DFT results

## Li2YSiN3 in C2/m
DFT-HSE06 results
computed bandgap energy: 3.58 eV

## Cs2HfF6 in P-3m1
PBE0 results
computed bandgap energy: 10.15 eV

## Cs2RuCl2F4 in Fmmm
DFT-r2SCAN results
computed bandgap energy: 0.62 eV

## CsCl-type CsAu in Pm-3m
HSE06+D3 results
computed bandgap energy: 1.05 eV
lab value: optical gap = 2.5 eV (strong excitonic absorption threshold, weaker absorption at lower energies, optical absorption)